First-principles data

orthorhombic SrTaNO$_{2}$ (space group Ima2) by HSE06 => volume of the conventional unit cell (Z = 4) 261.1 Å³
cubic silver tantalum telluride Ag$_{3}$TaTe$_{4}$ (space group P$\bar{4}$3m) by r2SCAN+rVV10 => volume of the unit cell (Z = 1) 257.4 Å³
orthorhombic V$_{5}$Mn$_{2}$Zn$_{3}$ intermetallic (space group Pmm2) by r2SCAN => cell volume V (20 atoms) 270.8 Å³
cubic molybdenum silver oxide Mo$_{4}$Ag$_{3}$O$_{12}$ (space group Im$\bar{3}$) by PBEsol => cell volume (38 atoms) 447.1 Å³
trigonal strontium chloride (space group P$\bar{3}$m1) by vdW-DF3-opt2 => conventional cell volume (3 atoms) 92.88 Å³
tetragonal titanium tungsten oxide TiWO$_{5}$ (space group I4mm) by PBE => conventional cell volume (14 atoms) 249.3 Å³
monoclinic lithium yttrium chloride LiYCl$_{4}$ (space group P2/c) by r2SCAN+rVV10 => unit-cell volume (12 atoms) 259.6 Å³
rhombohedral magnesium indium oxide Mg$_{2}$In$_{2}$O$_{5}$ (space group R3m) by PET-MAD-S 1.6 (machine-learned potential) => cell volume (hexagonal axes) 349.0 Å³, number of atoms in the cell 27, volume per atom 12.93 Å³
cubic magnesium cadmium oxide Mg$_{3}$CdO$_{4}$ (space group Pm$\bar{3}$m) by PBE+D3(BJ) => cell volume 86.37 Å³, number of formula units Z 1
hcp Mg (space group P63/mmc) by PBE => cell volume V 45.68 Å³, number of atoms in the cell 2
tetragonal Y$_{2}$RuSn intermetallic (space group P4/mmm) by r2SCAN => volume of the unit cell 93.48 Å³, number of formula units Z 1
monoclinic thallium mercury oxide TlHgO$_{2}$ (space group C2) by r2SCAN => cell volume V 268.5 Å³, number of atoms in the cell 16, volume per atom 16.78 Å³
Cu6AlSi (space group P4/mmm) by r2SCAN => unit-cell volume (Z = 1) 94.64 Å³
rhombohedral AuPO$_{2}$ (space group R$\bar{3}$m) by PET-OMat-S (machine-learned potential) => volume of the conventional unit cell (hexagonal axes, 12 atoms) 160.4 Å³
tetragonal lead hafnium titanium oxide Pb$_{2}$HfTiO$_{6}$ (space group P4mm) by PBE => unit-cell volume (10 atoms) 139.1 Å³
trigonal UAs$_{2}$O$_{6}$ (space group P$\bar{3}$m1) by PBEsol => unit-cell volume 105.4 Å³, number of formula units Z 1, volume per atom 11.71 Å³
HfZrSnS6 (space group R3) by r2SCAN+D3(BJ)+SOC => cell volume (hexagonal axes) 618.9 Å³, number of atoms in the cell 27, volume per atom 22.92 Å³
rhombohedral Sc$_{4}$Au$_{2}$AgGa intermetallic (space group R$\bar{3}$m) by r2SCAN => unit cell volume (hexagonal axes, 24 atoms) 465.0 Å³
rhombohedral scandium zirconium titanium nitride Sc$_{3}$Zr$_{3}$TiN$_{8}$ (space group R$\bar{3}$m) by r2SCAN => unit cell volume (hexagonal axes) 541.8 Å³, number of atoms in the cell 45
tetragonal barium scandium silicide BaScSi (space group P4/nmm) by PET-OMat-S (machine-learned potential) => cell volume V 178.1 Å³, number of formula units Z 2, volume per atom 29.68 Å³
hexagonal scandium aluminum antimonide ScAlSb$_{2}$ (space group P6$_{3}$mc) by SevenNet-0 (machine-learned potential) => unit cell volume (Z = 2) 224.3 Å³
rhombohedral RbCd$_{4}$P$_{2}$Bi (space group R$\bar{3}$m) by rev-vdW-DF2 => volume of the unit cell (hexagonal axes, 24 atoms) 696.0 Å³
orthorhombic lanthanum aluminum rhodium oxide La$_{2}$AlRhO$_{6}$ (space group Pmc2$_{1}$) by r2SCAN => volume of the conventional unit cell (40 atoms) 468.4 Å³
Cd8Ge (space group I4/mmm) by r2SCAN+rVV10+SOC => cell volume V (Z = 2) 377.2 Å³, volume per atom 20.96 Å³